Simulation summary

Within r2SCAN+rVV10, C$_{7}$H$_{7}$AsO$_{4}$ in P2$_{1}$/c is found to have a mean Bader atomic volume of carbon of 10.5 Å^3, a mean Bader atomic volume of hydrogen of 4.3 Å^3, a mean Bader atomic volume of arsenic of 18.1 Å^3 and a mean Bader atomic volume of oxygen of 16.4 Å^3.
Within r²SCAN, Al1 C2 Mo4 Zn1 in P$\bar{6}$m2 is found to have a mean Bader atomic volume of molybdenum of 15.0 Å^3, a mean Bader atomic volume of zinc of 15.4 Å^3, a mean Bader atomic volume of aluminum of 12.4 Å^3 and a mean Bader atomic volume of carbon of 9.0 Å^3.
Within r²SCAN, Co1 Pt2 Y6 in P2$_{1}$/c is found to have a mean Bader atomic volume of yttrium of 21.0 Å^3, a mean Bader atomic volume of cobalt of 28.3 Å^3 and a mean Bader atomic volume of platinum of 39.6 Å^3.
Cr2Ni9Ge in P4/mmm was studied in r²SCAN, where its mean Bader atomic volume of chromium equals 9.7 Å^3, its mean Bader atomic volume of nickel equals 11.1 Å^3 and its mean Bader atomic volume of germanium equals 12.3 Å^3.
Br2 Cl5 Mn2 Rb3 in I4/mmm was studied in r2SCAN+U+rVV10, where its mean Bader atomic volume of rubidium equals 27.7 Å^3, its mean Bader atomic volume of manganese equals 11.2 Å^3, its mean Bader atomic volume of bromine equals 43.8 Å^3 and its mean Bader atomic volume of chlorine equals 29.0 Å^3.
Within r²SCAN, Al1 O8 Si3 Tl1 in P$\bar{1}$ is found to have a mean Bader atomic volume of thallium of 30.9 Å^3, a mean Bader atomic volume of aluminum of 3.5 Å^3, a mean Bader atomic volume of silicon of 2.7 Å^3 and a mean Bader atomic volume of oxygen of 18.0 Å^3.
Ag1 F6 Fe1 Zn1 in P$\bar{3}$1c was studied in r2SCAN+U, where its mean Bader atomic volume of silver equals 20.1 Å^3, its mean Bader atomic volume of zinc equals 8.7 Å^3, its mean Bader atomic volume of iron equals 7.3 Å^3 and its mean Bader atomic volume of fluorine equals 14.5 Å^3.
TiTaIrPt in I-4m2 was studied in r²SCAN, where its mean Bader atomic volume of titanium equals 9.3 Å^3, its mean Bader atomic volume of tantalum equals 13.4 Å^3, its mean Bader atomic volume of iridium equals 19.9 Å^3 and its mean Bader atomic volume of platinum equals 19.4 Å^3.